Calculated properties

HSE06+D3 run on C5H6N2O4 [P-1], +3% equibiaxial strain in (010), other strain components zero finished: calculated band gap = 4.99 eV
HSE06 hybrid DFT run on wurtzite ZnO [P63mc] finished: calculated band gap = 2.51 eV [observed: band gap = 3.3 eV (hexagonal)]
r2SCAN meta-GGA run on LuAl [Pbcm] finished: calculated band gap = 0.00 eV
HSE06 hybrid DFT run on LiSr3SbO6 [R-3c] finished: calculated band gap = 5.06 eV
HSE06 hybrid DFT run on KYCu2Sb2 [P-3m1] finished: calculated band gap = 0.00 eV
DFT-LDA run on Pb3HgSTe3 [R3m] (remark: doubtful: the gap is so narrow that the bands may be crossed or inverted) finished: calculated band gap = 0.13 eV
HSE06 hybrid DFT run on cubic ZrOS finished: calculated band gap = 3.54 eV
PBE0+SOC run on ordered In0.125Al0.875As0.625P0.375 [R3m] finished: calculated band gap = 1.88 eV